Computed values

Crystal, Space group, lab value, Functional, vib. entropy (50 K) [J/(mol K)], vib. entropy (100 K) [J/(mol K)], vib. entropy (200 K) [J/(mol K)], vib. entropy (298 K) [J/(mol K)], vib. entropy (600 K) [J/(mol K)], vib. entropy (1000 K) [J/(mol K)]
CsLiCl2, P4/nmm, -, r²SCAN+rVV10, 26.4, 64.8, 120.0, 156.8, 224.4, 274.8
CrSbO5, C2/c, -, r²SCAN+U, 9.1, 31.5, 82.6, 127.4, 227.5, 311.5
ZrCl3, C2/m, ZrCl3 (phase not stated): standard entropy 146 J/(mol K) (298 K), r²SCAN+rVV10, 16.4, 45.6, 95.6, 131.2, 198.0, 248.0
YAuGe, P63mc, -, DFT-r2SCAN, 20.1, 51.3, 95.7, 123.9, 175.2, 213.3
Rb3Mn2Br2Cl5, I4/mmm, -, r²SCAN+U+rVV10, 92, 226, 406, 518, 725, 876
Sr3Ca5Te8, R-3m, -, r²SCAN+rVV10, 101, 278, 520, 672, 947, 1150
YbAl2S4, Cccm, -, DFT-r2SCAN, 22.4, 63.7, 138.6, 194.6, 307.3, 394.8
Mg2Te3O8, C2/c, -, DFT-r2SCAN, 21, 70, 173, 261, 456, 614
NiMnFeS3, P21/m, -, r²SCAN+rVV10, 16.2, 52.2, 122.4, 174.0, 273.0, 348.6
Ca3Cu2O5, Immm, -, DFT-r2SCAN, 8, 43, 134, 210, 367, 491
C7H6BFO3, P-1, -, r²SCAN+rVV10, 29, 70, 140, 202, 365, 533
BaYAgSe3, Cmcm, -, r²SCAN+rVV10, 39.0, 103.8, 194.4, 250.8, 354.0, 430.2